Formula  Space group  System  Method  Result
ZrNbSb  Pnma  -  PBEsol+DMFT  Sommerfeld coefficient γ 4.320 mJ/(mol K²)
Mg₃CoPd₂In₃  P6̄2m  -  r2SCAN  hull distance 66 meV atom⁻¹; cohesive energy E_c 3.14 eV per atom; D(E_F) 0.33 per eV per atom; γ_band 7.11 mJ/(mol K²); ρ_calc 7.02 g/cm³
Cr₄AuGeC₂(112̄0) slab  P6̄m2  4.3 Å film  PBEsol+DMFT  Sommerfeld coefficient γ 49.856 mJ/(mol K²)
Mg2Ag2Ga  C2/m  -  r2SCAN  hull distance 30 meV atom⁻¹; cohesive energy E_c 2.55 eV per atom; D(E_F) 0.28 per eV per atom; γ_band 3.35 mJ/(mol K²); ρ_calc 6.12 g/cm³
hcp nickel(101̄1) slab (Ni)  -  5.6 Å film  PBEsol+DMFT  Sommerfeld coefficient γ 35.69 mJ/(mol K²)
Ni₃InSi₂  P6/mmm  -  PBEsol+DMFT  Sommerfeld coefficient γ 3.894 mJ/(mol K²)
SrMoF5  C2/c  -  r2SCAN+U  vibrational entropy at 50 K 22.4 J/(mol K); vibrational entropy at 100 K 66.5 J/(mol K); vibrational entropy at 200 K 142.8 J/(mol K); vibrational entropy at 298 K 200.2 J/(mol K); vibrational entropy at 600 K 312.9 J/(mol K); vibrational entropy at 1000 K 399.7 J/(mol K)
MgAg₅  C2/m  -  r2SCAN  hull distance 7 meV atom⁻¹; cohesive energy E_c 2.76 eV per atom; D(E_F) 0.27 per eV per atom; γ_band 3.78 mJ/(mol K²); ρ_calc 8.96 g/cm³